Computed values

| crystal | space group | system | functional | Gd isomer shift relative to the SmPd<sub>3</sub> source [mm/s] | Gd quadrupole coupling constant [mm/s] | EFG V<sub>zz</sub> (Gd) [×10²¹ V/m²] | EFG asymmetry (Gd) |
|---|---|---|---|---|---|---|---|
| ZnGdCsTe<sub>3</sub> | Cmcm | 155Gd nuclear gamma resonance (NGR) spectrum | r²SCAN+rVV10 | 0.54 | 2.29 | 5.21 | 0.22 |